{"compound": "trigonal Ir1 K1 Te2", "space_group": "No. 164", "method": "HSE06", "cell volume V (4 atoms) [Å³]": 112.3}
{"compound": "orthorhombic Mo1 Nb1 Si1", "space_group": "No. 69", "method": "PBEsol", "cell volume V (Z = 8) [Å³]": 361.2, "volume per atom [Å³]": 15.05}
{"compound": "triclinic Cd1 F23 Mg8 Na7 O1", "space_group": "No. 1", "method": "r2SCAN+rVV10", "cell volume V [Å³]": 440.4, "number of formula units Z": 1}
{"compound": "hexagonal As1 Ca2 Cu2 Sb1", "space_group": "No. 187", "method": "PBEsol", "cell volume V [Å³]": 125.9, "number of formula units Z": 1, "volume per atom [Å³]": 20.98}